Calculated properties

formula	space group	method	result
In<sub>2</sub>GaF<sub>8</sub>	#12	r2SCAN	average Bader volume per In atom 12.5 Å^3; average Bader volume per Ga atom 6.7 Å^3; average Bader volume per F atom 13.2 Å^3
thallium arsenic selenide (Tl<sub>3</sub>AsSe<sub>3</sub>)	#160	r2SCAN+rVV10	average Bader volume per Tl atom 30.0 Å^3; average Bader volume per As atom 21.4 Å^3; average Bader volume per Se atom 30.0 Å^3
C<sub>10</sub>H<sub>7</sub>N<sub>3</sub>S<sub>2</sub>	#11	r2SCAN+rVV10	average Bader volume per C atom 10.3 Å^3; average Bader volume per H atom 6.2 Å^3; average Bader volume per N atom 17.3 Å^3; average Bader volume per S atom 24.9 Å^3
ScAl3	P63/mmc	r2SCAN	average Bader volume per Sc atom 11.6 Å^3; average Bader volume per Al atom 18.9 Å^3
Ti2CuAs3	P-4m2	r2SCAN	average Bader volume per Ti atom 10.0 Å^3; average Bader volume per Cu atom 13.2 Å^3; average Bader volume per As atom 21.1 Å^3
EuBO3	P-1	r2SCAN	average Bader volume per Eu atom 14.8 Å^3; average Bader volume per B atom 1.5 Å^3; average Bader volume per O atom 14.3 Å^3
La<sub>2</sub>YRh<sub>4</sub>Ge<sub>3</sub>	#115	r2SCAN	average Bader volume per La atom 21.5 Å^3; average Bader volume per Y atom 14.9 Å^3; average Bader volume per Rh atom 21.3 Å^3; average Bader volume per Ge atom 18.3 Å^3
V<sub>8</sub>Ga	#69	r2SCAN	average Bader volume per V atom 13.2 Å^3; average Bader volume per Ga atom 17.1 Å^3